| Crystal | Symmetry | experiment | Method | Vibrational entropy at 50 K [J/(mol K)] | Vibrational entropy at 100 K [J/(mol K)] | Vibrational entropy at 200 K [J/(mol K)] | Vibrational entropy at 298 K [J/(mol K)] | Vibrational entropy at 600 K [J/(mol K)] | Vibrational entropy at 1000 K [J/(mol K)] |
|---|---|---|---|---|---|---|---|---|---|
| InP$_4$N$_7$ | Pmn2$_1$ | - | r2SCAN | 16 | 43 | 104 | 163 | 312 | 446 |
| Ca2SiF8 | C2/m | - | r2SCAN | 14 | 55 | 146 | 226 | 393 | 527 |
| Ag$_2$ZnSiSe$_4$ | I$\bar{4}$ | - | r2SCAN | 62.4 | 137.6 | 246.4 | 318.4 | 452.8 | 553.6 |
| strontium magnesium tungstate (Sr$_2$MgWO$_6$) | I4/m | - | r2SCAN | 17 | 61 | 148 | 220 | 371 | 493 |
| MnMoO$_3$(SeO$_3$)·H$_2$O | P$\bar{1}$ | - | r2SCAN+U | 20 | 66 | 154 | 227 | 388 | 523 |
| LiOH·H$_2$O | C2/m | standard entropy = 71 J/(mol K) for LiOH(H2O) | r2SCAN+rVV10 | 3.6 | 14.4 | 41.4 | 67.2 | 129.6 | 186.6 |
| BeIn2Se4 | I-42m | - | r2SCAN+rVV10 | 37.1 | 95.2 | 184.8 | 245.7 | 361.9 | 450.1 |
| Ba2La2Mn4O11 | Cmmm | - | r2SCAN+U | 28 | 110 | 285 | 429 | 726 | 960 |